DFT results

tetragonal intermetallic Sr$_2$PtAu [P4/mmm, no. 123] by DFT-r2SCAN -> formation energy -0.81 eV/atom
hexagonal intermetallic NbCoGa [P-62m, no. 189] by DFT-r2SCAN -> states at the Fermi level per eV per atom of its element (Nb 4d) 0.079, states at the Fermi level per eV per atom of its element (Co 3d) 0.064, states at the Fermi level per eV per atom of its element (Ga 4s) 0.003, states at the Fermi level per eV per atom of its element (Ga 4p) 0.020